HSE06 run on orthorhombic TlBa2LaO5 (Cmc21, orthorhombic) finished: calculated least direct gap = 2.36 eV, calculated band gap with spin-orbit coupling = 2.22 eV, calculated least direct gap with spin-orbit coupling = 2.35 eV
r²SCAN run on monoclinic La4Ni2Zn3(0 0 1) surface (P2/m, monoclinic), top layer half a plane of Zn, then Zn and, on the other side, top layer half a plane of Zn, then La finished: mean surface energy = 0.96 J/m², mean tensile surface stress averaged over directions = 0.1 N/m
r²SCAN run on trigonal LaAlSi2 (P-3m1, trigonal) finished: highest phonon frequency = 379 cm-1, mean phonon frequency = 222 cm-1, Debye temperature of the mean phonon frequency = 426 K, widest phonon gap = 0 cm-1, zero point energy = 41.3 meV/atom, isochoric specific heat at 298 K = 0.402 J/(g K)
r2SCAN with HSE06 band edges run on AgScSe2 (P-3m1), Ni on Sc's site finished: transition level above valence band (-1/-3) = 1.43 eV, transition level below conduction band (-1/-3) = 0.08 eV
PBEsol run on tetragonal Pu2Rh2In (P4/mbm, tetragonal), uniaxially strained by +1.6% along [100] finished: lattice constant c = 3.643 Å, density = 13.28 g/cm³, mean distance to the nearest neighbour = 2.781 Å, shortest distance from Pu to its first shell of neighbours = 2.759 Å, longest distance from Pu to its first shell of neighbours = 2.942 Å, mean transverse strain = -0.628 %
HSE06 run on Sr3ZnGe2O8 (P-3m1) finished: calculated band gap = 5.15 eV
HSE06+SOC run on Nb2Ir2InSb (I-42d) finished: undoped Seebeck coefficient with scattering by density of states (600 K) = -204 μV/K, undoped Seebeck coefficient with scattering by density of states (900 K) = -204 μV/K
r²SCAN run on rhombohedral Hf2Ti3Rh (R-3m, rhombohedral) finished: nearest neighbours (Ti–Rh) = 2.58 Å, nearest neighbours (Hf–Ti) = 3.00 Å
r²SCAN run on ZrW7 (Im-3m), (321) surface finished: surface energy = 3.43 J/m2
PBEsol run on tetragonal ZnSn2 (I4/mcm, tetragonal) finished: density of states within about 0.4 eV of the Fermi level = 0.419 states/eV per atom
r2SCAN with HSE06 band edges run on wurtzite GaP (P63mc, hexagonal), Ga-on-P antisite defect finished: emission width at 300 K (hole capture at charge -2) = 0.26 eV
r2SCAN+rVV10 run on tetragonal Ba4SrTe5 (I4/mmm, tetragonal) finished: electron density of states mass = 0.71 m_e, effective density of conduction states at 300 K = 1.5e+19 per cm³, distance to the next conduction band = 0.10 eV, hole mass = 0.68 m_e, hole density of states mass = 1.6 m_e, effective density of valence states at 300 K = 5e+19 per cm³
MACE-MPA-0 (machine-learned potential) run on tetragonal Cd4SSeTe2 (I-42m, tetragonal) finished: formation energy = -0.54 eV/atom
HSE06 run on tetragonal Y2ZnIn (P4/mmm, tetragonal) finished: volume = 24.7 Å³/atom
HSE06 run on C6H10Cl2CuN14 (P21/c) finished: sizes of the largest moments within atomic spheres (Cu) = 0.70 μB
r²SCAN run on monoclinic Sc3PuS6 (P21/m, monoclinic) finished: sizes of spin moments (with spin-orbit coupling, Pu) = 4.54 μB